Simulation summary

We ran HSE06+SOC on hole-type charge carriers in Na2CO3 in C2/m and found that its S (600 K, doping 1e+18 cm⁻³) is 772 μV/K, its S (600 K, doping 1e+19 cm⁻³) is 574 μV/K, its S (600 K, doping 1e+20 cm⁻³) is 376 μV/K and its S (600 K, doping 1e+21 cm⁻³) is 185 μV/K.
We ran r2SCAN+SOC on conduction electrons in silver gold fluoride (AgAuF6) in R-3 (remark: The undoped crystal's own electrons and holes change the coefficient by 10 μV/K or more up to 10¹⁸ per cm³ at 600 K and up to 10¹⁹ at 900 K, and the second set's often at heavier doping and lower temperature too. Those values, of which some even have their sign reversed, hang on the gap, and on giving electrons and holes the same relaxation time. r2SCAN usually makes a gap too narrow. HSE06 gives these bands a gap of 1.39 eV) and found that its S (600 K, doping 1e+18 cm⁻³) is -559 μV/K, its S (600 K, doping 1e+19 cm⁻³) is -558 μV/K, its S (600 K, doping 1e+20 cm⁻³) is -363 μV/K and its S (600 K, doping 1e+21 cm⁻³) is -172 μV/K.
We ran r2SCAN+SOC on conduction electrons in MgB2O4 in C2/c and found that its S (600 K, doping 1e+18 cm⁻³) is -515 μV/K, its S (600 K, doping 1e+19 cm⁻³) is -319 μV/K and its S (600 K, doping 1e+20 cm⁻³) is -141 μV/K.
We ran HSE06+SOC on hole-type charge carriers in aluminum bismuth antimonide (Al2BiSb) in I-42d and found that its S (600 K, doping 1e+18 cm⁻³) is 506 μV/K, its S (600 K, doping 1e+19 cm⁻³) is 310 μV/K and its S (600 K, doping 1e+20 cm⁻³) is 136 μV/K.